First-principles data

r2SCAN meta-GGA run on rhombohedral Rh3Te8 (R-3, No. 148) finished: unit cell volume (hexagonal axes, 33 atoms) = 826.3 Å³
r2SCAN+D3(BJ) run on trigonal Mg2SeBr2 (P-3m1, No. 164) finished: volume of the unit cell (Z = 1) = 119.1 Å³